BeMnO2 in Pna21; HSE06; largest local moment: 4.00 μB; saturation magnetization: 0.00 T; magnetic energy difference ΔE = E_other − EFM (lowest-energy other order): -169 meV per magnetic atom
Tm3Cu4Sn4 in C2/m, (20-1) surface; r²SCAN; non-dissociative NH3 adsorption energy with the r2SCAN functional: -1.28 eV
Cs4Ag5O10 in P2/m; r²SCAN; ρ_calc: 5.17 g/cm3; energy relative to competing phases: 58 meV per atom; cohesion energy: 3.00 eV per atom; total density of states (TDOS) at EF: 0.47 per eV per atom
L12 scandium trialuminide; anisotropic Eliashberg theory in r2SCAN; anisotropic Eliashberg Tc (r2SCAN): 0.0 K
SrHfF6 in Cmme; r²SCAN; formation energy from the elements: -4.2 eV per atom
ZrSn3S8 in C2/m, 2D sheet, 2 monolayers; rev-vdW-DF2; cleaving energy: 0.3 J m-2
chalcopyrite magnesium silicon phosphide; r²SCAN; ρ_calc: 2.28 g/cm3; energy relative to competing phases: -77 meV per atom; cohesion energy: 3.81 eV per atom; vs experiment: density 2.3 g/cm³ (chalcopyrite, 298 K, X-ray)
AgHg2InSe4 in I-4; r2SCAN+rVV10; formation energy from the elements: -0.4 eV per atom
Ga3P2As in I-4m2; PBEsol; formation energy from the elements: -0.4 eV per atom
SrBe2N2 in I4/mcm; PBE; shear modulus: 67.6 GPa; E: 167 GPa
rorisite (CaFCl) in P4/nmm, -3% biaxial strain in the (001) plane; LDA; hole effective mass (harmonic mean over directions): 4.983 m_0
Cd2Cl3 in C2/m; PBEsol, on the structure from r2SCAN+rVV10, of the electrons alone; PBEsol refractive index: 1.996; PBEsol-calculated refractive-index anisotropy Δn: 0.203